* P213 PdGa(100) on Fm-3m Au(111): r2SCAN+rVV10 work of separation 2.14 J/m^2, minimum atom–atom distance between film and substrate 2.47 Å, work function of PdGa minus that of Au -0.687 eV
* LaBiOSeS(001) [P4/nmm, tetragonal]: DFT-r2SCAN E_vac − E_VBM 5.33 eV
* Cu3BiSe4 [P-43m, cubic]: DFT (LDA) enthalpy of formation -0.14 eV atom⁻¹
* ordered Hf0.5Ti0.5Mn [P4/mmm, tetragonal]: DFT-r2SCAN computed band gap 0.00 eV
* Sr2LaCu4O8 [Cmmm, orthorhombic]: DFT-r2SCAN plasma energy ħω_p 2.22 eV, RMS Fermi velocity 4.05 ×10⁵ m/s, product of resistivity and mean free path 43.4 ×10⁻¹⁶ Ω m², smallest principal plasma frequency 0.60 eV, maximum plasma frequency 3.72 eV, ρλ product along the best axis 15.9 ×10⁻¹⁶ Ω m²
* MgPdF4 [Cmmm], (010) surface, 6.7 Å film: DFT-r2SCAN vacuum work function 7.22 eV
* Pb2SnZnSe4 [Pm, monoclinic]: DFT-HSE06 computed smallest direct gap 2.077 eV, median optical excitation energy 4.690 eV
* La4O4Se3 [Amm2], O and Se on each other's sites, charge: 0: DFT-r2SCAN (remark: ends as another defect, in which an exchanged atom lies far from the site that it was given) swap energy ΔE_swap for two nearby atoms 3.66 eV
* Mn2Pt9Sn [P4/mmm, tetragonal]: DFT-PBEsol electronic density of states near the Fermi level (within about 0.4 eV) 0.719 states/eV per atom, spin polarization near the Fermi level 30.06 %, maximum local spin moment 3.746 Bohr magnetons
* YAlGeO5 [Pbam, orthorhombic]: DFT-r2SCAN atomic volume 10.6 A^3/atom
* Ca2(HF)2(AsF6)(HF2)2F [P4322]: DFT-r2SCAN distance between the nearest hydrogen and fluorine atoms 0.98 Å, distance between the nearest arsenic and fluorine atoms 1.73 Å, distance between the nearest calcium and fluorine atoms 2.31 Å
* Cu3SbSe4 [Pmn2_1, orthorhombic]: DFT-r2SCAN compression modulus 65 GPa
* NiPt9Sn2 [P4/mmm]: DFT-r2SCAN atomic volume 15.7 A^3/atom
* CaPS3 [R-3], sheet, 3 layers: r2SCAN+D4 energy of cleavage 0.20 J/m^2
* Pb5Te4Se [I4/mmm]: r2SCAN+rVV10 distance between the nearest lead and selenium atoms 3.06 Å, distance between the nearest lead and tellurium atoms 3.20 Å
* C8H12MgN2O8 [P2_1/c, monoclinic]: r2SCAN+rVV10 elastic tensor component C44 17.3 GPa, elastic tensor component C55 11.0 GPa, elastic tensor component C66 38.6 GPa, elastic tensor component C15 -5.8 GPa, elastic tensor component C25 -3.6 GPa, elastic tensor component C35 7.3 GPa
* CsAgO [I4/mmm, tetragonal]: r2SCAN+rVV10 energy above the convex hull 0.0 meV/atom, cohesive energy (E_coh) 3.15 eV atom⁻¹, mass density 5.42 g/cm3 [lab value: CsAgO (KAgO type, I-4): density = 5.1 g/cm³ (directly measured density)]
* K0.5Na0.5TaO3/KNbO3 on K0.5Na0.5TaO3(001): a dielectric-dependent hybrid + SOC (remark: this method failed a lab check: barrier for electrons) ΔE_c (KNbO3 relative to K0.5Na0.5TaO3) -0.802 eV
* Pb2Si5C [P3m1, trigonal]: DFT-r2SCAN electronic density of states near the Fermi level (within about 0.2 eV) 0.285 states/eV per atom
* tantalum(IV) sulfide [P6_3/mmc, hexagonal], layer: kind 1 of 2: r2SCAN+rVV10 d_interlayer (bulk) 5.99 Å, min. interlayer contact length 3.50 Å
* Mg2Si [Fm-3m], +1% biaxial strain in the (001) plane: DFT-HSE06 mass density 1.977 g/cm3, mean nearest-neighbour distance 2.756 Å, shortest bond length from Mg to its first coordination sphere 2.756 Å, maximum first-shell Mg–neighbour separation r_max 2.756 Å, ε_⊥ (normal to the (001) plane) -0.373 % [lab value: unstrained Mg2Si (antifluorite, Fm-3m): density = 2 g/cm³]
* LiZnF3 [R3c]: DFT-HSE06 computed smallest valence-to-conduction band separation at the same k-point 7.03 eV, bandgap calculated with spin–orbit coupling (SOC) 7.01 eV
* Ca5(BO3)3F [Cm]: DFT-r2SCAN mass density 2.91 g/cm3, E_hull (compound itself excluded from the hull) 4 meV/atom, cohesive energy (E_coh) 6.31 eV atom⁻¹
* SO2ClF [Pca2_1, orthorhombic]: r2SCAN+rVV10 shifted to the HSE06 gap threshold energy for direct absorption of 1 per micrometer 6.98 eV, computed absorption threshold measured from the band-gap energy 0.23 eV, threshold energy for direct absorption of 10 per micrometer 7.57 eV, absorption coefficient at 589 nm from direct transitions 0.00 per μm, theoretical maximum power conversion efficiency of a 0.5 μm thick solar cell from direct absorption 0.0 %
* AuSnSb2 [Cmmm, orthorhombic]: r2SCAN+rVV10 compression modulus 71 GPa
* Ir5Au [P4/mmm, tetragonal]: DFT-r2SCAN (remark: without LO-TO splitting) ω_max(Γ) 200 cm⁻¹
* Fm-3m SrO(100) on I-4 Cu2ZnSnS4(100): r2SCAN+rVV10 with HSE06 band edges ΔE_v (SrO relative to Cu2ZnSnS4) -1.78 eV, ΔE_c (SrO relative to Cu2ZnSnS4) 1.67 eV
* LiZnIn [C2/m, monoclinic]: PET-OMAD-S (machine-learned potential) atomic volume 18.1 A^3/atom
* vacancy-ordered double perovskite cesium hexabromoplatinate, p-type carriers: r2SCAN + SOC (remark: The undoped crystal's own electrons and holes change the coefficient by 10 μV/K or more up to 10¹⁸ per cm³ at 900 K, and the second set's often at heavier doping and lower temperature too. Those values hang on the gap, and on giving electrons and holes the same relaxation time. r2SCAN usually makes a gap too narrow. HSE06 gives these bands a gap of 2.20 eV) 300 K Seebeck coefficient when doped to 1e+18 carriers per cubic centimeter 693 uV/K, 300 K Seebeck coefficient when doped to 1e+19 carriers per cubic centimeter 496 uV/K, 300 K Seebeck coefficient when doped to 1e+20 carriers per cubic centimeter 307 uV/K, 300 K Seebeck coefficient when doped to 1e+21 carriers per cubic centimeter 157 uV/K
* ScMg2Ni9 [R-3m, rhombohedral]: DFT-r2SCAN atomic volume 12.6 A^3/atom
* CuInVO5 [P2_1/c, monoclinic]: r2SCAN+U computed band gap 2.05 eV
* IrCo2 [P-6m2, hexagonal]: DFT-PBEsol (remark: not the ground state) electronic density of states near the Fermi level (within about 0.2 eV) 1.316 states/eV per atom, spin polarization near the Fermi level 4.92 %, Voigt–Reuss–Hill shear modulus 136.1 GPa, aggregate Young's modulus Y (VRH) 347.8 GPa, elastic stiffness c11 499.4 GPa, elastic stiffness c12 196.9 GPa